Calculated properties

When orthorhombic Ag₂Ca₂Sn₃ (Cmcm) is calculated with DFT-r2SCAN, the permittivity at 633 nm (ε1) is 9.5 and the permittivity at 633 nm (ε2) is 21.
We ran r2SCAN + spin-orbit coupling on electrons in Ag2GeO3 (Cmc21) (remark: The undoped crystal's own electrons and holes change the coefficient by 10 μV/K or more up to 10¹⁸ per cm³ at 300 K, up to 10¹⁹ at 600 K and up to 10¹⁹ at 900 K, and the second set's often at heavier doping and lower temperature too. Those values hang on the gap, and on giving electrons and holes the same relaxation time. r2SCAN usually makes a gap too narrow. HSE06 gives these bands a gap of 1.18 eV) and found that its Seebeck coefficient at 300 K (doping 1e+18 per cm³) is -342 μV/K, its Seebeck coefficient at 300 K (doping 1e+19 per cm³) is -173 μV/K and its Seebeck coefficient at 300 K (doping 1e+20 per cm³) is -52 μV/K.
We ran DFT-r2SCAN on orthorhombic CdS₂Zn (Pmc2₁) and found that its bulk modulus is 68 GPa.
We ran r2SCAN + spin-orbit coupling on holes in TlAs2O6 (P-31m) and found that its Seebeck coefficient at 600 K (doping 1e+18 per cm³) is 761 μV/K, its Seebeck coefficient at 600 K (doping 1e+19 per cm³) is 562 μV/K, its Seebeck coefficient at 600 K (doping 1e+20 per cm³) is 365 μV/K and its Seebeck coefficient at 600 K (doping 1e+21 per cm³) is 170 μV/K.
When orthorhombic RuSe₈Ta₃ (Imm2) is calculated with r2SCAN+rVV10, the states at the Fermi level is 0.30 per eV per atom.
When SrSn0.25Ti0.75O3/SrTiO3 on SrSn0.25Ti0.75O3(001) is calculated with a dielectric-dependent hybrid + spin-orbit coupling (remark: this method failed a lab check: barrier for electrons), the electron barrier from the first layer into the second is -0.0138 eV.
When a neutral N vacancy (V(N)) in cubic B₃Eu₄LiN₆ (Im3̄m) (under nitrogen-rich conditions) is calculated with DFT-r2SCAN, the formation energy is 3.55 eV.
When rhombohedral Al₂HfN₄V (R3m) is calculated with DFT-PBEsol, the volume is 9.2 Å³/atom.
When monoclinic Hf₂Mn (C2/m) is calculated with DFT-r2SCAN (remark: With all its spins parallel, the crystal lies 21 meV per spin above this order in r2SCAN, which is far less than in the model. So its spins don't follow the model, and none of these values can be relied on), the mean spins with what they induce (Mn) is 3.05 μB.
We ran DFT-r2SCAN on tetragonal Co₄HfSn₆ (I4̄2m) and found that its plasma frequency is 2.78 eV, its rms Fermi velocity is 3.48 ×10⁵ m/s, its resistivity times mean free path is 23.0 ×10⁻¹⁶ Ω m², its lowest plasma frequency is 2.69 eV, its highest plasma frequency is 2.96 eV and its resistivity times mean free path along best axis is 20.1 ×10⁻¹⁶ Ω m².
When n-type conduction in tetragonal BrF₄K (I4/mcm) is calculated with r2SCAN + spin-orbit coupling, the Seebeck coefficient at 300 K (doping 1e+18 per cm³) is -542 μV/K, the Seebeck coefficient at 300 K (doping 1e+19 per cm³) is -345 μV/K, the Seebeck coefficient at 300 K (doping 1e+20 per cm³) is -163 μV/K and the Seebeck coefficient at 300 K (doping 1e+21 per cm³) is -48 μV/K.
We ran DFT-r2SCAN on rhombohedral BBrEu₂N₂ (R3̄m) and found that its gap slope with pressure is -1.4 meV/GPa, its calculated gap slope with log volume is 0.07 eV, its calculated least direct gap slope with log volume is 0.09 eV, its log moment slope with log volume is 0.01 and its hydrostatic bulk modulus is 51.6 GPa.